compound & space group & method & magnetic moment [μB/formula unit] \\
\hline
orthorhombic Ba4ZnScOsMoO12 & Pmmn, orthorhombic & r²SCAN+U+rVV10 & 0.00 \\
monoclinic titanium triselenide & P21/m, monoclinic & rev-vdW-DF2 & 0.00 \\